Simulation summary

Ga₃Cu₅ (space group Cmcm, No. 63) by r2SCAN → average volume of copper atoms by Bader partitioning 12.3 Å³, average volume of gallium atoms by Bader partitioning 13.3 Å³